First-principles data

According to r2SCAN+rVV10, Ba13Sn8Si6P22 (space group I-42m) has a hull distance of 0.0 meV per atom, a cohesive energy (E$_{coh}$) of 4.21 eV per atom, a mass density of 4.48 g/cm^3 and a formation enthalpy with spin-orbit coupling of -0.873 eV per atom. At the r2SCAN+rVV10 level, CsPaI$_{6}$ (space group R$\bar{3}$m) shows a hull distance of 0.0 meV per atom, a cohesive energy (E$_{coh}$) of 3.31 eV per atom, a mass density of 4.93 g/cm^3 and a formation enthalpy with spin-orbit coupling of -1.268 eV per atom. According to r2SCAN+rVV10, Fr$_{5}$AgO$_{2}$Se (space group P4/mmm) has a hull distance of 33 meV per atom, a mass density of 6.32 g/cm^3 and a formation enthalpy with spin-orbit coupling of -1.073 eV per atom. According to r2SCAN meta-GGA, GdCdSbO (space group P4/nmm) has a hull distance of 53 meV per atom, a cohesive energy (E$_{coh}$) of 4.40 eV per atom, a mass density of 7.84 g/cm^3 and a formation enthalpy with spin-orbit coupling of -1.783 eV per atom.